First-principles data

SCAN predicts that HfTaAl2 (No. 65) has a volume of the unit cell of 137.5 Å³ and a number of atoms in the cell of 8.
MEAM (force field) predicts that hexagonal close-packed iridium has a unit cell volume (2 atoms) of 28.34 Å³.
CHGNet 0.3.0 (machine-learned potential) predicts that TiMoN2 (No. 187) has a unit cell volume (Z = 1) of 39.88 Å³ and a volume per atom of 9.970 Å³.
PET-OMat-S (machine-learned potential) gives Ga2AlAs3 (No. 36) a conventional cell volume of 569.1 Å³ and a number of formula units Z of 4.